{"formula": "Pt₃S₂Se₄", "sg": "P-3m1", "xc": "rev-vdW-DF2", "density of states within about 0.2 eV of the Fermi level [states/eV per atom]": 0.219, "shear modulus (Hill average) [GPa]": 34.86, "Young's modulus (Hill average) [GPa]": 85.34, "elastic constant C11 [GPa]": 182.6, "elastic constant C12 [GPa]": 57.34, "elastic constant C13 [GPa]": 32.12}
{"formula": "Mg₂Hg₂ZnTe₅", "sg": "R3m", "xc": "HSE06", "density of states within about 0.2 eV of the Fermi level [states/eV per atom]": 0.339}